Computed values

EAM (force field) predicts that Ti4MoAl3 (Cm) (remark: doubtful) has a unit-cell volume (Z = 2) of 280.7 Å³. r²SCAN gives Ti2CrRu (Fm-3m) a volume of the conventional unit cell (Z = 4) of 234.2 Å³. r²SCAN predicts that MgAgAs-type ScAuSn has a cell volume (Z = 4) of 270.1 Å³. r²SCAN gives HgBeSe2 (I-42d) a volume of the unit cell of 357.8 Å³ and a number of atoms in the cell of 16. GGA-PBEsol gives Fe3O4 (Fd-3m) (remark: doubtful: the run may have ended in a false, metastable or unconverged electronic or spin state) a volume of the conventional unit cell (Z = 8) of 520.9 Å³. SevenNet-l3i5 (machine-learned potential) predicts that MgLaScO4 (I4mm) has a conventional cell volume of 176.5 Å³, a number of formula units Z of 2 and a volume per atom of 12.61 Å³. WC predicts that L12 PdNi3 (Pm-3m) has a unit-cell volume (Z = 1) of 46.53 Å³. r²SCAN gives Cs8Cd7In8MoF48 (Cm) a unit-cell volume (Z = 2) of 2604 Å³. SevenNet-l3i5 (machine-learned potential) gives GaAl5N6 (R3) a cell volume V (hexagonal axes, Z = 3) of 388.8 Å³. PBEsol+D3(BJ) predicts that K2Ca2SbBi (P4mm) has a volume of the conventional unit cell of 218.0 Å³ and a number of formula units Z of 1. r²SCAN gives Zr2NbSi2 (P4/mbm) a volume of the unit cell (Z = 2) of 177.5 Å³. r²SCAN gives LiHoMgWN4 (P2_1/c) a unit-cell volume (Z = 4) of 430.1 Å³ and a volume per atom of 13.44 Å³. PET-MAD-S 1.6 (machine-learned potential) predicts that HgTe (P3221) has a cell volume V (6 atoms) of 199.9 Å³. GGA-PBEsol predicts that Ti6HfSiC4 (P-6m2) has a unit cell volume (12 atoms) of 150.2 Å³ and a volume per atom of 12.51 Å³. PET-OMat-S (machine-learned potential) predicts that ZnGeO3 (C2/c) has a unit cell volume (40 atoms) of 500.2 Å³. r2SCAN+rVV10 gives Cs2CuRuCl6 (P-3m1) a unit cell volume of 256.8 Å³ and a number of formula units Z of 1.